First-principles data

[DFT-r2SCAN] Sc3SiC (space group Pm-3m): imaginary part of the dielectric constant due to interband transitions at 0.5 eV = 0.00, imaginary part of the dielectric constant due to interband transitions at 0.75 eV = 0.19, imaginary part of the dielectric constant due to interband transitions at 1 eV = 3.5, imaginary part of the dielectric constant due to interband transitions at 1.25 eV = 21, imaginary part of the dielectric constant due to interband transitions at 1.5 eV = 19, imaginary part of the dielectric constant due to interband transitions at 2 eV = 16
[DFT-r2SCAN] YZnIn (space group P-6m2): imaginary part of the dielectric constant due to interband transitions at 0.5 eV = 36, imaginary part of the dielectric constant due to interband transitions at 0.75 eV = 15, imaginary part of the dielectric constant due to interband transitions at 1 eV = 13, imaginary part of the dielectric constant due to interband transitions at 1.25 eV = 20, imaginary part of the dielectric constant due to interband transitions at 1.5 eV = 24, imaginary part of the dielectric constant due to interband transitions at 2 eV = 12
[DFT-r2SCAN] Cu11Sb3 (space group #38): imaginary part of the dielectric constant due to interband transitions at 0.5 eV = 100, imaginary part of the dielectric constant due to interband transitions at 0.75 eV = 64, imaginary part of the dielectric constant due to interband transitions at 1 eV = 37, imaginary part of the dielectric constant due to interband transitions at 1.25 eV = 32, imaginary part of the dielectric constant due to interband transitions at 1.5 eV = 29, imaginary part of the dielectric constant due to interband transitions at 2 eV = 25
[DFT-r2SCAN] La3Ni8Al (space group #160): imaginary part of the dielectric constant due to interband transitions at 3 eV = 18, imaginary part of the dielectric constant due to interband transitions at 5 eV = 10
[DFT-r2SCAN] tetragonal NiZn: imaginary part of the dielectric constant due to interband transitions at 3 eV = 5.6, imaginary part of the dielectric constant due to interband transitions at 5 eV = 6.7
[DFT-r2SCAN] Y3AlSi3 (space group #63): imaginary part of the dielectric constant due to interband transitions at 0.5 eV = 39, imaginary part of the dielectric constant due to interband transitions at 0.75 eV = 17, imaginary part of the dielectric constant due to interband transitions at 1 eV = 14, imaginary part of the dielectric constant due to interband transitions at 1.25 eV = 17, imaginary part of the dielectric constant due to interband transitions at 1.5 eV = 23, imaginary part of the dielectric constant due to interband transitions at 2 eV = 18
[DFT-r2SCAN] Mn2Ni9Zn (space group #123): imaginary part of the dielectric constant due to interband transitions at 0.5 eV = 56, imaginary part of the dielectric constant due to interband transitions at 0.75 eV = 48, imaginary part of the dielectric constant due to interband transitions at 1 eV = 38, imaginary part of the dielectric constant due to interband transitions at 1.25 eV = 33, imaginary part of the dielectric constant due to interband transitions at 1.5 eV = 23, imaginary part of the dielectric constant due to interband transitions at 2 eV = 27
[DFT-r2SCAN] Y4NiZn (space group #216): imaginary part of the dielectric constant due to interband transitions at 3 eV = 10, imaginary part of the dielectric constant due to interband transitions at 5 eV = 5.9